Calculated properties

## LaLu2NO2 [P-3m1]
DFT (LDA) results
cell volume V: 81.51 Å³
number of atoms in the cell: 6